First-principles data

- thortveitite-type Ca2As2O7: DFT-r2SCAN total magnetic moment per formula unit 0.00 μB
- rhombohedral Ni3Pt (R-3m): DFT-r2SCAN total magnetic moment 2.79 μB/formula unit
- tetragonal Ir2Co3 (I4/mmm): DFT-HSE06 (remark: another spin order may be lower) total magnetic moment per formula unit 6.47 μB
- orthorhombic CsPtWO6 (Imma): DFT-r2SCAN total magnetic moment 0.44 μB per formula unit
- Sr4Nb5O15 (C2/m): DFT-r2SCAN net moment per formula unit 0.00 μB
- rhombohedral TiBiSc2O6 (R3): DFT-HSE06 (remark: another spin order may be lower) magnetic moment per formula unit 1.0 μB
- tetragonal K2CuNiF6 (P4mm): PBE+U magnetic moment 0.00 μB per formula unit
- tetragonal NaGaTe2 (I-42d): r2SCAN+rVV10 total magnetic moment per formula unit 0.00 μB
- orthorhombic Fe4Co3Mn (Pmmm): DFT-r2SCAN (remark: another spin order may be lower) net magnetic moment 19.86 μB per formula unit
- Pd4VSi (Pmmn): WC (remark: not the ground state) magnetic moment per formula unit 1.72 μB
- rhombohedral NaBiTe2 (R-3m): r2SCAN+rVV10 magnetic moment 0.00 μB/formula unit
- tetragonal CsSr2Cl5 (P4/mmm): r2SCAN+rVV10 magnetic moment per formula unit 0.00 μB
- Co3InN (Pm-3m): GAM magnetic moment 3.24 μB/formula unit
- RuAl4Ni5 (P3m1): AM05 (remark: another spin order may be lower) total magnetic moment per formula unit 1.84 μB
- cubic Ba2TiMnO6 (Fm-3m): DFT-r2SCAN (remark: not the ground state) net magnetic moment 3.0 μB per formula unit
- rhombohedral La2(SO4)3 (R-3c): DFT-r2SCAN magnetic moment per formula unit 0.00 μB